Computed values

We ran r²SCAN on monoclinic Th₆C (space group C2/m, #12) and found that its total spin moment is 0.00 μB per formula unit.

When LiAuSe (space group Fddd) is calculated with r2SCAN+rVV10, the total spin moment is 0.00 μB per formula unit.

When NdPd2Pb2 (space group I4/mmm) is calculated with r²SCAN (remark: not the ground state), the total spin moment is 3.76 μB per formula unit.

We ran r2SCAN+U on Mn16GeSi15O48 (space group P1) and found that its total spin moment is 0.00 μB per formula unit.

We ran r²SCAN on delta-FeSe and found that its total spin moment is 0.00 μB per formula unit.

We ran vdW-DF-C09 on rhombohedral ScFeO₃ (space group R3m, #160) (remark: other calculations of this phase find no net moment) and found that its total spin moment is 2.51 μB per formula unit.

We ran r²SCAN on tetragonal NiRhAl₂ (space group P4/mmm, #123) and found that its total spin moment is 0.00 μB per formula unit.

When monoclinic Cu₂Fe₂TeO₆ (space group C2/m, #12) is calculated with HSE06 (remark: another spin order may be lower), the total spin moment is 8.00 μB per formula unit.

We ran r²SCAN on monoclinic Ba₅MnN₅ (space group C2/m, #12) and found that its total spin moment is 0.00 μB per formula unit.

When rhombohedral CoFe (space group R3̄m, #166) is calculated with GGA-PBEsol, the total spin moment is 3.89 μB per formula unit.

We ran HSEsol on tetragonal AgGa₂AsS₂ (space group P4̄m2, #115) and found that its total spin moment is 0.00 μB per formula unit.

We ran r²SCAN on tetragonal EuScGe (space group I4/mmm, #139) and found that its total spin moment is 0.00 μB per formula unit.

We ran r2SCAN+rVV10 on Tl2NiPdCl6 (space group Fm-3m) and found that its total spin moment is 0.00 μB per formula unit.

When tetragonal RaTe₃ (space group P4₂/ncm, #138) is calculated with r2SCAN+rVV10, the total spin moment is 0.00 μB per formula unit.

When RhCo6Pt (space group P4/mmm) is calculated with r2SCAN-L, the total spin moment is 12.01 μB per formula unit.

We ran r2SCAN+rVV10 on orthorhombic TmAl (space group Cmcm, #63) (remark: 4f moments left out; the magnetic order is undecided) and found that its total spin moment is 0.35 μB per formula unit.

When Co3Ir (space group P21/m) is calculated with r²SCAN, the total spin moment is 6.09 μB per formula unit.

We ran r2SCAN+D4 on tetragonal NbO₂Cl (space group P4/nmm, #129) and found that its total spin moment is 0.00 μB per formula unit.

We ran GGA-PBEsol on monoclinic MnZrS₃ (space group P2₁/m, #11) (remark: other calculations of this phase find no net moment) and found that its total spin moment is 4.78 μB per formula unit.

When hexagonal Li₃OBr (space group P6₃/mmc, #194) is calculated with r²SCAN, the total spin moment is 0.00 μB per formula unit.

We ran r2SCAN+rVV10 on Y2PCl2 (space group R-3m) and found that its total spin moment is 0.00 μB per formula unit.

We ran GGA-PBEsol on FeNiB (space group Ima2) and found that its total spin moment is 2.07 μB per formula unit.

When Ti8N7 (space group Fm-3m) is calculated with r²SCAN, the total spin moment is 0.00 μB per formula unit.

When orthorhombic NaSbS₂ (space group Fdd2, #43) is calculated with HSE06+D3, the total spin moment is 0.00 μB per formula unit.

When orthorhombic La₂Mn₄GeSiC₂ (space group Amm2, #38) is calculated with r²SCAN, the total spin moment is 0.21 μB per formula unit.

We ran r2SCAN+U on NaCrTc2O6 (space group R3) and found that its total spin moment is 0.00 μB per formula unit.

When trigonal Mn₂SeTe (space group P3m1, #156) is calculated with HISS (remark: not the ground state), the total spin moment is 10.0 μB per formula unit.

We ran GGA-PBEsol on FeCo4Pt6Cu (space group Pmm2) (remark: another spin order may be lower) and found that its total spin moment is 12.60 μB per formula unit.

When orthorhombic Ni₅RhGe₂ (space group Pbam, #55) is calculated with r²SCAN, the total spin moment is 1.33 μB per formula unit.

We ran optB88-vdW on tetragonal Ca₂CoAg (space group P4/mmm, #123) (remark: another spin order may be lower) and found that its total spin moment is 0.60 μB per formula unit.

We ran rev-vdW-DF2 on SrPbO2 (space group P21/m) and found that its total spin moment is 0.00 μB per formula unit.

When rhombohedral La₂Fe₂Co₁₅ (space group R3̄m, #166) is calculated with r²SCAN, the total spin moment is 30.55 μB per formula unit.